First-principles data

At the r2SCAN meta-GGA level, CaZrV2O8 (space group I-4m2, no. 119) (evaluated at temperature T = 300 K) shows a median MFP of heat-carrying phonons of 17 nm, a median v_g (heat carriers) of 3.5 km s⁻¹ and a median relaxation time of heat-carrying phonons of 3.6 ps.
At the r2SCAN meta-GGA level, CdPdF6 (space group R-3, no. 148) (evaluated at temperature T = 300 K) shows a median MFP of heat-carrying phonons of 22 nm, a median v_g (heat carriers) of 2.7 km s⁻¹ and a median relaxation time of heat-carrying phonons of 7.8 ps.
At the r2SCAN meta-GGA level, MgRuIrO6 (space group P-31c) (at 600 K) shows a median MFP of heat-carrying phonons of 43 nm, a median v_g (heat carriers) of 3.7 km s⁻¹ and a median relaxation time of heat-carrying phonons of 8.3 ps.
According to r2SCAN meta-GGA, Y4TiSi2O9F6 (space group Cmcm) (at 600 K) has a median MFP of heat-carrying phonons of 16 nm, a median v_g (heat carriers) of 3.1 km s⁻¹ and a median relaxation time of heat-carrying phonons of 3.9 ps.